Calculated properties

| Compound | Symmetry | Theory | Result |
|---|---|---|---|
| ZrWMo | Imma, #74 | r2SCAN | unit cell volume (12 atoms) 220.6 Å³ |
| Ni3Ag3Sn2 | Pmm2, #25 | MACE-MPA-0 (machine-learned potential) | unit cell volume 128.9 Å³; number of atoms in the cell 8 |
| CaCuP | P63/mmc | HISS | unit cell volume (Z = 2) 111.0 Å³ |
| ordered Ga0.5Al0.5N | Cm, #8 | MACE-MPA-0 (machine-learned potential) | unit cell volume 268.4 Å³; number of atoms in the cell 24 |
| Hg2Zn3S3Se2 | R3m | AM05 | unit cell volume (hexagonal axes, 30 atoms) 703.9 Å³; volume per atom 23.46 Å³ |
| CuAu-ordered Ga2SbAs | P-4m2, #115 | PET-MAD-S 1.6 (machine-learned potential) | unit cell volume 103.1 Å³; number of formula units Z 1 |
| AgLaO2 | R-3m | optPBE-vdW | unit cell volume (hexagonal axes, 12 atoms) 238.1 Å³ |
| VZn2Ga | P4/mmm, #123 | vdW-DF2 | unit cell volume (Z = 1) 61.53 Å³; volume per atom 15.38 Å³ |